Calculations on orthorhombic Ti-Al-Cu compound TiAl3Cu12 [Fmm2] with DFT (PBEsol) yield a unit cell volume of 773.6 Å³, a number of formula units Z of 4 and a volume per atom of 12.09 Å³. With r2SCAN meta-GGA, we obtain for orthorhombic Ca-Au-Al-Cd compound Ca4Au4AlCd [Pmmm] a unit cell volume of 239.2 Å³ and a number of atoms in the cell of 10. With r2SCAN meta-GGA, we obtain for GaB5N3Sb3 [Cm] a cell volume of 376.3 Å³, a number of formula units Z of 2 and a volume per atom of 15.68 Å³. With HSEsol, we obtain for Mg2IrH5 [P4/nmm] a conventional cell volume (Z = 2) of 141.8 Å³ and a volume per atom of 8.860 Å³. With r2SCAN meta-GGA, we obtain for CaRh3Sn2 [P6mm] a unit cell volume (6 atoms) of 119.5 Å³ and a volume per atom of 19.92 Å³. Calculations on cubic W-Os-Al compound WOs2Al [Fm-3m] with PET-OMat-S (machine-learned potential) yield a volume of the unit cell of 234.8 Å³ and a number of formula units Z of 4. With DFT-LDA, we obtain for RbCuZrSe3 [Cmcm] a volume of the unit cell of 563.5 Å³ and a number of atoms in the cell of 24. Calculations on monoclinic In2Ga4Sb5P [Cm] with PET-OMAD-S (machine-learned potential) yield a cell volume of 690.6 Å³ and a number of atoms in the cell of 24. Calculations on tetragonal Y-Ir-Au compound Y4Ir3Au [P4/mmm] with PET-OMat-S (machine-learned potential) yield a conventional cell volume (8 atoms) of 167.4 Å³. With r2SCAN meta-GGA, we obtain for tetragonal MgAg2GeSe4 [I-4] a volume of the conventional unit cell (16 atoms) of 413.4 Å³ and a volume per atom of 25.84 Å³. Calculations on monoclinic IrTeSe [Cm] with DFT (PBE) yield a cell volume V (Z = 6) of 400.6 Å³. Calculations on orthorhombic caesium lead bromide [Pnma] with PET-MAD-S 1.6 (machine-learned potential) yield a unit cell volume of 769.3 Å³ and a number of formula units Z of 4. Calculations on rhombohedral BaSrPCl [R3m] with TM yield a volume of the unit cell (hexagonal axes, Z = 3) of 382.6 Å³. With r2SCAN meta-GGA, we obtain for Pb3ZrSn2O9 [Amm2] a unit cell volume of 423.8 Å³ and a number of formula units Z of 2. With rVV10, we obtain for monoclinic silver gold sulfide AgAuS [P2_1/m] a unit cell volume (6 atoms) of 139.6 Å³ and a volume per atom of 23.26 Å³. Calculations on orthorhombic hafnium zirconium nitride Hf3ZrN4 [Cmmm] with r2SCAN meta-GGA yield a volume of the unit cell (16 atoms) of 187.4 Å³ and a volume per atom of 11.71 Å³. Calculations on tetragonal KZn4As2P [P4/mmm] with r²SCAN+rVV10 yield a conventional cell volume of 164.8 Å³ and a number of atoms in the cell of 8. With DFT (PBEsol), we obtain for trigonal tin germanide SnGe7 [P3m1] a volume of the conventional unit cell of 194.5 Å³, a number of atoms in the cell of 8 and a volume per atom of 24.32 Å³. Calculations on ZrW3CrN5 [R3m] with r2SCAN meta-GGA yield a volume of the conventional unit cell (hexagonal axes, Z = 3) of 308.6 Å³ and a volume per atom of 10.29 Å³. With r2SCAN meta-GGA, we obtain for Ba2ScCrN4 [P-1] a cell volume of 535.7 Å³ and a number of formula units Z of 4. With DFT (PBEsol), we obtain for hexagonal Na3Sr3P2Sb [P-62m] a unit-cell volume (9 atoms) of 240.2 Å³ and a volume per atom of 26.69 Å³. With r2SCAN meta-GGA, we obtain for tetragonal cesium copper gold chloride Cs2CuAuCl6 [I4/mmm] a unit-cell volume of 563.9 Å³ and a number of atoms in the cell of 20. With rVV10, we obtain for trigonal TiW3S4Se4 [P3m1] a unit-cell volume of 242.9 Å³ and a number of formula units Z of 1. With DFT (PBEsol), we obtain for SrOsFeO6 [P-31m] (remark: not the ground state) a cell volume (Z = 2) of 237.0 Å³.